| formula | symmetry | method | mean linear thermal expansivity at 300 K [×10⁻⁶ K⁻¹] | mean Gruneisen parameter ⟨γ⟩ (300 K) | constant-pressure heat capacity at 300 K [J/(mol K)] | absolute entropy at 298.15 K [J/(mol K)] | lab value |
|---|---|---|---|---|---|---|---|
| CsCl-type ScCd | - | PET-OMAD-S (machine-learned potential) | 13.92 | 1.543 | 48.98 | 79.72 | - |
| YHf2B6 | R-3m | PET-OMAD-S (machine-learned potential) | 6.144 | 1.408 | 153.99 | 134.01 | - |
| Ta₂VB₆ (tantalum vanadium boride) | R-3m, No. 166 | PET-OMAD-S (machine-learned potential) | 6.976 | 1.688 | 147.24 | 127.62 | - |
| ZrTa₂B₆ (zirconium tantalum boride) | R-3m, No. 166 | PBEsol | 5.326 | 1.631 | 147.87 | 125.73 | - |
| YCu | Pm-3m | PBE | 13.84 | 1.531 | 50.54 | 86.82 | - |
| BN | F-43m, No. 216 | PBE | 1.794 | 0.868 | 16.564 | 6.750 | linear thermal expansion coefficient 3.5 10⁻⁶/K (zincblende, 273 to 673 K), heat capacity 16.6 J/(mol K) (cubic (β)); BN (phase not stated): standard entropy 3.67 cal/(mol K) (298 K) |
| B2 LiMg | Pm-3m | PBEsol | 29.75 | 1.243 | 47.02 | 54.94 | - |
| intermetallic Sc₃PtAu₂ | P-3m1, No. 164 | PBEsol | 14.39 | 2.504 | 151.50 | 274.14 | - |